First-principles data

Ca4AgZn3 [Pmm2] was studied in r²SCAN, where its elastic stiffness C11 equals 41.3 GPa, its elastic stiffness C12 equals 30.4 GPa, its elastic stiffness C13 equals 28.4 GPa, its elastic stiffness C22 equals 60.4 GPa, its elastic stiffness C23 equals 27.6 GPa and its elastic stiffness C33 equals 51.9 GPa. Within r²SCAN, Au₃AgLa₆ [P2₁/m] is found to have a DOS at E_F with SOC of 0.83 per eV per atom. Rh₄Zr₃Ge₄ [Immm] was studied in r²SCAN, where its mean ε2 over 800–2500 nm (interband only, no Drude term) equals 26. Within r²SCAN with HSE06 band edges, the O vacancy (V_O) in AuAgBa₄O₆ [Cmcm] (site (0, 0.27, 0.61), multiplicity 8, Wyckoff letter f) (remark: further charges may be stable) is found to have a (0/+1) CTL above the VBM of 1.08 eV and a (0/+1) CTL below the CBM of 1.98 eV. GaMoRh₂ [P4/mmm] was studied in r²SCAN, where its Ga 4p electron count per atom (filled states) equals 2.2 and its E_F-referenced center of mass of the occupied Ga 4p partial DOS equals -4.67 eV. SnTi₁₆Pb₁₄BaO₄₈ [Pmm2] was studied in r²SCAN, an upper bound, where its E_nonpolar − E_polar equals 34.5 meV/atom and its polarisation reversal barrier equals 34.5 meV/atom. Within r²SCAN+U+rVV10, FeLiNaI₅ [C2/c] is found to have a magnetization M of 0.0 μB/atom. The (10-10) surface of BaMg2FeH8 [P-3m1] (7.8 Å film) was studied in GGA-PBEsol, where its calculated direct band gap equals 1.660 eV. Within r²SCAN, Al₃ZrSc₁₂ [P4/mmm] is found to have a μ_0M of 0.075 T and a Fermi-level spin polarization of -10 %. P-6m2 TaN(11-20) on P63mc GaN(11-20) was studied in r²SCAN+rVV10 (remark: this method failed a lab check: work of separation), where its W_sep equals 2.79 J m-2. Within r²SCAN, V₂SiO₇ [Pa3̄] is found to have an elastic stiffness C11 of 157 GPa, an elastic stiffness C12 of 26.4 GPa and an elastic stiffness C44 of 44.3 GPa. Within HSE, RuNb₃ [Pm3̄n] is found to have a V/N of 17 A^3/atom. Cu₆CaGe₂ [P4/mmm] was studied in GGA-PBEsol, where its compression modulus equals 107 GPa. MnS₆Br₂ [C2/m] was studied in r²SCAN+rVV10, where its E_hull equals 46 meV/atom, its energy of cohesion equals 3.13 eV/atom and its density ρ equals 3.14 g/cc. ScV2Al4 [I4/mmm] was studied in r²SCAN, where its calculated band gap equals 0.0 eV. Within r²SCAN, InAgSe₂ [R3̄m] is found to have an average on-site force constant of Ag of 30 N/m, an average on-site force constant of In of 87 N/m and an average on-site force constant of Se of 71 N/m. Within SevenNet-l3i5 (machine-learned potential), Ni₂Pt₃Fe [P1] (ordered Cm structure) is found to have a V/N of 14 A^3/atom. Within r²SCAN, Mg2NbPd3 [P4/mmm] is found to have a Nb 4d electron count per atom (filled states) of 4.2, an E_F-referenced center of mass of the occupied Nb 4d partial DOS of -2.21 eV, a Pd 4d electron count per atom (filled states) of 9.5 and an E_F-referenced center of mass of the occupied Pd 4d partial DOS of -3.51 eV. Electrons in BaGeOF4 [Pbcm] was studied in r²SCAN + SOC, where its thermopower S with 1e+18 carriers/cm³ at 600 K equals -514 μV K⁻¹, its thermopower S with 1e+19 carriers/cm³ at 600 K equals -318 μV K⁻¹ and its thermopower S with 1e+20 carriers/cm³ at 600 K equals -140 μV K⁻¹. Pm-3m LaPd3(111) on R-3m B6P(0001) was studied in r²SCAN+rVV10 (remark: this method failed a lab check: work of separation), where its W_sep equals 3.13 J m-2. AlCs₂H₅ [P4/mmm] was studied in PBEsol+SOC, where its average electron effective mass equals 0.53 m₀. Within r²SCAN, Sr2Au6AlSi [R-3m] is found to have a perceptual lightness L* of 82, an a* coordinate in CIELAB color space of 0.00, a yellowness (b*) of 10 and a chroma (C*_ab) of 10. Within r²SCAN+rVV10, cubic MgSe (100) on a rhombohedral CaUO₄ (011̄2) substrate is found to have a W_sep of 0.602 J m-2, a minimum distance across the interface d_min of 2.05 Å and an interface dipole potential step ΔV of 0.515 eV. Within r²SCAN+rVV10, Fm-3m ThO2(110) on I4/mmm Bi2O2Se(103) is found to have a W_sep of 0.817 J m-2, a minimum distance across the interface d_min of 2.30 Å and an interface dipole potential step ΔV of -1.12 eV. Mn₂AgSe₄ [P2/m] was studied in r²SCAN, where its nearest-neighbour bond length d(Mn–Se) equals 2.53 Å and its nearest-neighbour bond length d(Ag–Se) equals 2.75 Å. Within r²SCAN+rVV10 with HSE06 band edges, a film of hexagonal MnAs (101̄0) on orthorhombic PtO₂ (010) (remark: this method failed a lab check: a barrier's change between two metals on one substrate) is found to have a Schottky barrier to the conduction band of 0.93 eV and a Schottky barrier to the valence band of 1.18 eV. V2Fe [I4/mmm] (on the lattice of V2Ru) was studied in LDA, where its DOS near E_F (about ±0.2 eV) equals 1.111 states/eV per atom, its average v_F equals 2.678 10⁵ m/s, its spin polarization P close to the Fermi level equals 24.25 % and its highest spin magnetic moment among all atomic sites equals 0.397 μB. Cu2ZrTe3 [C2/m] (at 6 GPa) was studied in GGA-PBEsol, where its lowest ω_opt(Γ) (< 0 if imaginary) equals 41.25 cm^-1. a film of hexagonal C (0001) on cubic K₂O (111) was studied in r²SCAN+rVV10 with HSE06 band edges (remark: this method failed a lab check: a barrier's change between two metals on one substrate), where its Schottky barrier to the conduction band equals 2.52 eV and its Schottky barrier to the valence band equals 0.692 eV. Within r²SCAN + SOC, valence-band holes in MgY₄Se₇ [Cm] (remark: The undoped crystal's own electrons and holes change the coefficient by 10 μV/K or more up to 10¹⁸ per cm³ at 900 K, and the second set's often at heavier doping and lower temperature too. Those values hang on the gap, and on giving electrons and holes the same relaxation time. r2SCAN usually makes a gap too narrow. HSE06 gives these bands a gap of 1.31 eV) is found to have a thermopower S with 1e+18 carriers/cm³ at 600 K of 547 μV K⁻¹, a thermopower S with 1e+19 carriers/cm³ at 600 K of 351 μV K⁻¹, a thermopower S with 1e+20 carriers/cm³ at 600 K of 169 μV K⁻¹ and a thermopower S with 1e+21 carriers/cm³ at 600 K of 53 μV K⁻¹. Within r²SCAN, amorphous HfO2 (remark: a learned potential made the glass) is found to have a static permittivity relative to vacuum, ε_r(ω → 0) of 19.14 and an ε_∞ of 4.52. Within r²SCAN, Zn₂Na₂AsP [P4̄m2] is found to have a calculated band gap of 0.7 eV.